Within r2SCAN+SOC, Co3CrV2 (space group Cmmm) is found to have a V orbital magnetic moment (spin quantization axis along c) of -0.003 μB and an orbital magnetic moment of vanadium with spins along the a axis of 0.002 μB.